First-principles data

Calculations on C3N6Sm2(110) in No. 12 (CN2 termination above Sm, from the bulk band edges) with r²SCAN (remark: 4f levels left out) yield a conduction band minimum below the vacuum level of 3.05 eV.

With r²SCAN+rVV10, we obtain for NaPSr in No. 189 (evaluated at temperature T = 300 K) a phonon frequency below which 50% of the heat is carried for a grain size of 100 nm of 67 cm^-1 and a phonon frequency below which 90% of the heat is carried for a grain size of 100 nm of 174 cm^-1.